Computed values

Formula  Symmetry  Functional  Result
VMo3N4  P-6m2  r2SCAN  min. optical phonon freq. at Γ (imag. as negative) 115.9 1/cm
Ba2UHfO6  Fm-3m  r2SCAN  density ρ 8.13 g/cm³; cohesive energy per atom 6.80 eV per atom
Cs3MgH5  I4/mcm  PBE  calculated electronic band gap 2.63 eV
thortveitite-type manganese(II) pyrovanadate  -  HSE06  ΔH_f -2.34 eV per atom